Simulation summary

Crystal & Symmetry & Case & Method & Remark & Result \\
\hline
ErMn2 & P63/mmc & (10-11) face, top layer half a layer of Mn, then Mn and ErMn & r2SCAN & - & electron work function 3.43 eV \\
LaPdGaAl2 & Imm2 & (010) face, 8.7 Å film & r²SCAN+SOC & - & electron work function 3.93 eV \\
Nd3FeGaSe7 & P63 & - & HSE06 & 4f levels left out & theoretical energy band gap 2.35 eV \\
Ag3F5 & C2/m & - & r2SCAN & - & μ0M 0.098 T; spin polarisation at the Fermi level -100 % \\
Ta6B4C5 & C2/m & - & r2SCAN & - & bulk modulus K 319 GPa \\
Ga2GeTe4 & I-4 & - & HSE06 with spin-orbit coupling where it matters, averaged at 300 K, over all directions & - & average hole effective mass (HSE06) 0.58 mₑ \\
Y5AgTe4 & I4/m & - & r²SCAN+rVV10 & metallic, and in good metals electrons carry most of the heat & bulk modulus divided by modulus of rigidity 1.90; longitudinal elastic wave velocity (vl) 4.19 km s⁻¹; transverse speed of sound 2.33 km s⁻¹; Debye-averaged speed of sound 2.60 km s⁻¹; θD 253 K; κph,min 0.53 W m-1 K-1 \\
V2Se & C2/m & (001) face, top layer VSe, then Se & r2SCAN & - & mean of the two principal surface stresses (tension positive) -0.3 N/m \\
TiMoMnRu3Ga2 & Cmme & double counting: fixed, bands: pbesol, kelvin: 600 & PBEsol+DMFT at 600 K with a fixed double counting & - & spectral weight on magnetic ions normalised to the total at the poorer edge of the DMFT energy gap, assigned 0 if there is no gap or a broad band sets it 0.00 % \\
K6HgSe4 & P63mc & - & r²SCAN+rVV10 & - & basal-plane hole effective mass 6.3 mₑ; hole effective mass along the c axis 0.89 mₑ \\
Li4ScUO6 & C2 & - & r²SCAN+U & - & VBM offset between the two spin channels 1.38 eV; spin splitting between the conduction band edges 0.10 eV \\
palmierite-type barium orthovanadate & - & F incorporated on the O sublattice, site 6c at 0 0 0.33 & r²SCAN with HSE06 band edges & further charges may be stable & full width at half maximum of the emission band at 300 K for hole capture at charge 0 0.75 eV \\